First-principles data

r2SCAN predicts that Ba₃ZnGe₂O₈ (P-3m1, no. 164) has an effective mass of electrons in the (001) plane of 0.37 m_e and an electron effective mass along [001] of 0.44 m_e.
r2SCAN+rVV10 gives ThP2O6F2 (P-3m1) an effective mass of electrons in the (001) plane of 6.6 m_e and an electron effective mass along [001] of 11 m_e.
r2SCAN+rVV10 gives CmBr₂ (P6₃/mmc, no. 194) an effective mass of electrons in the (001) plane of 1.9 m_e.
r2SCAN+U predicts that PbCdMnF6 (P-31c) has an effective mass of electrons in the (001) plane of 0.64 m_e and an electron effective mass along [001] of 0.78 m_e.